Simulation summary

compound, symmetry, method, onset of direct absorption at 1 per μm [eV], calculated onset above band gap [eV], onset of direct absorption at 10 per μm [eV], direct absorption at 589 nm [per μm], efficiency of an ideal solar cell 0.5 μm thick by direct absorption [%]
BaAtF, P4/nmm, r²SCAN+rVV10 shifted to the HSE06 gap, 4.81, 0.23, 5.38, 0.00, 0.0